Computed values

When trigonal Ag-Pd compound Ag₈Pd (P-3m1) is calculated with EAM (force field), the conventional cell volume (9 atoms) is 151.1 Å³.

When orthorhombic ordered NiS₀.₅Se₀.₅ (Cmmm) is calculated with r²SCAN, the cell volume V (16 atoms) is 273.6 Å³.

We ran GGA-PBEsol on monoclinic N2 O1 Zr2 (C2/m) and found that its unit cell volume (Z = 6) is 358.9 Å³ and its volume per atom is 11.96 Å³.

When LaYSc2O6 (P4/mmm) is calculated with r²SCAN, the cell volume (Z = 1) is 129.6 Å³.